- CuPd(110) on MoN(0001) (δ-MoN structure): r2SCAN+rVV10 work of interfacial separation per unit area 2.72 J/m2, metal–substrate work of adhesion Wa (not exceeding 2σ_metal) 2.72 J/m2, wetting angle 67 deg, separation between the metal and substrate slabs 1.47 Å
- HfZr2TiN4 (P4mm, #99), Mo on the Zr site (MoZr) (site 1 of 2), site fraction 1/8: PBEsol average DOS within approximately ±0.4 eV of the Fermi level 0.361 states/eV per atom
- amorphous Hf76Al19Nb5 oxide: r2SCAN+rVV10 (remark: a learned potential made the glass; this method failed its lab check; its conductivities tend to be low) Allen-Feldman thermal conductivity at 100 K 0.396 W m⁻¹ K⁻¹, Allen-Feldman thermal conductivity at 150 K 0.554 W m⁻¹ K⁻¹, Allen-Feldman thermal conductivity at 200 K 0.679 W m⁻¹ K⁻¹, Allen-Feldman thermal conductivity at 250 K 0.772 W m⁻¹ K⁻¹, Allen-Feldman thermal conductivity at 400 K 0.927 W m⁻¹ K⁻¹, Allen-Feldman thermal conductivity at 500 K 0.977 W m⁻¹ K⁻¹
- Pm-3m Ca3SnO(110) on I4/mcm SrS2(112): r2SCAN+rVV10 with HSE06 band edges valence band lineup (film measured from the substrate) 1.77 eV, conduction band lineup (film measured from the substrate) -0.370 eV
- InSnF5 (Immm, #71): r2SCAN (remark: has imaginary modes) frequency of the most unstable phonon mode -149 cm-1, max. phonon frequency 575 cm-1, maximum ωLO(Γ) 574 cm-1
- MgMnB2O5 (P-1): Boltzmann equation in the hybrid HSE06 (remark: without scattering by spins) κL anisotropy (max/min) at 300 K from the HSE06 phonon BTE 1.58, κL along the lowest-κ direction at 300 K (HSE06, BTE) 3.64 W m⁻¹ K⁻¹, direction-averaged lattice thermal conductivity κ_lat at 300 K from the HSE06 phonon BTE 4.65 W m⁻¹ K⁻¹, average lattice thermal conductivity at 300 K for a grain size of 20 nm (HSE06) 2.5 W m⁻¹ K⁻¹
- epsilon-W2C: mBEEF average DOS within approximately ±0.2 eV of the Fermi level 0.542 states/eV per atom
- SiGe7 (P-4m2), at 4 GPa: GFN1-xTB (tight binding) lowest ω_opt(Γ) (< 0 if imaginary) 28.24 cm-1
- Mg2(SeO3)F2 (Pnma, #62), O vacancy (VO), Wyckoff 4c, x = 0.16, y = 0.25, z = 0.1: r2SCAN with HSE06 band edges (remark: further charges may be stable) PL band width W(300 K) for electron capture by the +1 state 0.75 eV
- cubic double perovskite Sr2ZnWO6, electrons: r2SCAN+SOC (PF/τ)_max (300 K) 27 ×10¹⁰ W/(m K² s), (PF/τ)_max (600 K) 41 ×10¹⁰ W/(m K² s), (PF/τ)_max (900 K) 41 ×10¹⁰ W/(m K² s)
- Sb2Se (C2/m): r2SCAN+rVV10 CIE 1976 lightness 88, color coordinate a* 0.00, b* value -3, C* 3
- RuB2, (110) film, thickness ≈ 7 Å, C substituted for the outermost B: HSE06 WF 5.58 eV
- Zr6RuSb2 (P-62m, #189): PBEsol+SOC a-axis plasma energy 2.3 eV, plasma energy along the c axis 4.1 eV
- 4H-Ge (P63/mmc, #194), -2.4% uniaxial deformation along [11-20], cell otherwise fixed: r2SCAN strain energy per atom 6.577 meV per atom, uniaxial stress (+ tensile, − compressive) -3.950 GPa
- amorphous Si36.36N18.18O45.45 (at.%), antisite N on the O site (NO), mean value for the sites sampled: HSE06 (remark: this method missed its lab check in oxides; a learned potential made the glass; HSE06 spreads holes too much in silica) vertical defect level above Ev, charge state +1 to 0 4.63 eV, vertical CTL (+1 → 0) depth from the CBM 0.90 eV, vertical defect level above Ev, charge state 0 to -1 3.24 eV, vertical CTL (0 → -1) depth from the CBM 2.22 eV, vertical defect level above Ev, charge state -1 to 0 0.73 eV, vertical CTL (-1 → 0) depth from the CBM 4.73 eV
- olivine MnPO4: r2SCAN+U effective hole mass parallel to b 0.60 m₀, hole effective mass along the a axis 3.8 m₀, hole effective mass along c 16 m₀